Computed values

MnFe$_4$N$_5$ [#160]
functional: r2SCAN+DMFT at 600 K, paramagnetic
paramagnet's gap by DMFT: 0.0 eV

MnAlN$_2$ [#122], double counting: following, bands: r2scan, kelvin: 600
functional: r2SCAN+DMFT at 600 K, paramagnetic
paramagnet's gap by DMFT: 0.0 eV

TiAl3C3 [P63/mmc]
functional: PBEsol+DMFT at 600 K with a fixed double counting, paramagnetic
paramagnet's gap by DMFT: 0.0 eV
mass enhancement by DMFT: 1.20
electronic heat capacity coefficient γ by DMFT, per formula unit: 4.1 mJ/(mol K²)
instantaneous local moment by DMFT: 1.554 μB
lasting local moment by DMFT: 0.16 μB

Co$_2$TiIn [#194]
functional: PBEsol+DMFT at 600 K with a fixed double counting, paramagnetic
paramagnet's gap by DMFT: 0.0 eV
mass enhancement by DMFT: 1.83
electronic heat capacity coefficient γ by DMFT, per formula unit: 18.5 mJ/(mol K²)
largest instantaneous local moment along one axis by DMFT: 1.61 μB
paramagnet's largest lasting local moment along one axis by DMFT: 0.45 μB

Ca$_3$LaFe$_4$Si$_4$ [#99], double counting: fixed, bands: r2scan, kelvin: 600
functional: r2SCAN+DMFT at 600 K with a fixed double counting, paramagnetic
paramagnet's gap by DMFT: 0.0 eV
paramagnet's largest lasting local moment along one axis by DMFT: 0.58 μB
largest instantaneous local moment along one axis by DMFT: 1.83 μB

NaMg5Ni2O8 [Immm], double counting: fixed, bands: r2scan, kelvin: 600
functional: r2SCAN+DMFT at 600 K with a fixed double counting, paramagnetic
paramagnet's gap by DMFT: 0.0 eV
paramagnet's largest lasting local moment along one axis by DMFT: 1.82 μB
largest instantaneous local moment along one axis by DMFT: 1.87 μB

Ti6ZnSn [Pm-3]
functional: r2SCAN+DMFT at 600 K with a fixed double counting, paramagnetic
paramagnet's gap by DMFT: 0.0 eV
mass enhancement by DMFT: 1.25
electronic heat capacity coefficient γ by DMFT, per formula unit: 23.9 mJ/(mol K²)
instantaneous local moment by DMFT: 1.655 μB
lasting local moment by DMFT: 0.19 μB